Calculated properties

compound & space group & theory & remark & result \\
\hline
BaHgF4 & P4/mmm & SevenNet-0 (machine-learned potential) & - & unit cell volume (6 atoms) 107.0 Å³ \\
intermetallic ZrAg5Sn2 & Pmm2, no. 25 & DFT (r2SCAN) & - & unit cell volume 157.2 Å³; number of atoms in the cell 8 \\
Sr2NiTaO6 & I4/m & r²SCAN+U & - & unit cell volume 241.4 Å³; number of formula units Z 2 \\
potassium barium uranium telluride (K2BaUTe4) & P2/m, no. 10 & r²SCAN+rVV10 & - & unit cell volume (8 atoms) 315.2 Å³ \\
CeAg2In Heusler compound & - & PET-OMat-S (machine-learned potential) & - & unit cell volume (Z = 4) 362.4 Å³ \\
intermetallic Rh2Ir3 & I4/mmm, no. 139 & DFT (r2SCAN) & - & unit cell volume 140.1 Å³; number of formula units Z 2 \\
Si & Ia-3 & GAM & - & unit cell volume (16 atoms) 286.9 Å³ \\
intermetallic UAuSn & P63/mmc, no. 194 & MACE-MPA-0 (machine-learned potential) & - & unit cell volume (6 atoms) 132.3 Å³ \\
sodium cadmium tin sulfide (Na2CdSnS4) & C2, no. 5 & r²SCAN0 & - & unit cell volume 423.0 Å³; number of atoms in the cell 16 \\
intermetallic YHg3 & P63/mmc, no. 194 & DFT (r2SCAN) & - & unit cell volume 187.0 Å³; number of atoms in the cell 8 \\
intermetallic TiZr4Zn3 & P4/mmm, no. 123 & DFT (r2SCAN) & doubtful: it relaxed to a cell whose proportions differ from the given one's by over 8% & unit cell volume 151.3 Å³; number of atoms in the cell 8; volume per atom 18.91 Å³ \\
intermetallic Y6Ir4AgAu & I4/mmm, no. 139 & DFT-PBEsol & - & unit cell volume 492.0 Å³; number of atoms in the cell 24 \\